Calculated properties

DFT (r2SCAN) run on Tl3TaO4 (I-43m, No. 217) finished: conventional cell volume = 323.7 Å³, number of atoms in the cell = 16